Calculated properties

r2SCAN+rVV10 gives amorphous (Nb2O5)0.9(Bi2O3)0.1 (remark: a learned potential made the glass) a mean cationic coordination number ⟨CN⟩ of 5.51, an average bond distance of 1.984 Å and an energy of formation from the elements of -2.73 eV/atom.